Simulation summary

formula; space group; theory; remark; calculated onset above band gap [eV]; onset of direct absorption at 10 per μm [eV]; direct absorption at 589 nm [per μm]; efficiency of an ideal solar cell 0.5 μm thick by direct absorption [%]
Rb3DySc2Te6; C2/m; r²SCAN+rVV10 shifted to the HSE06 gap; 4f levels left out; 0.72; 2.54; 0.00; 9.1